MgLa2O4(111) in No. 64 (outermost layer O, subsurface La, La, O and O, from the bulk band edges) was studied in HSE06, where its surface electron affinity equals 0.30 eV.